DFT results

We ran SevenNet-0 (machine-learned potential) on Zn₃SSeTe [P3m1] and found that its unit-cell volume (6 atoms) is 120.9 Å³.
When Co₇PtPd₆ [P4/mmm] is calculated with PBEsol, the cell volume V is 178.0 Å³ and the number of atoms in the cell is 14.
When ordered InTe₀.₅S₀.₅ [Ima2] is calculated with PBEsol, the unit cell volume is 443.5 Å³, the number of atoms in the cell is 16 and the volume per atom is 27.72 Å³.
When IrBr₃ [C2/m] is calculated with PBE+D3(BJ), the unit cell volume is 420.4 Å³ and the number of formula units Z is 4.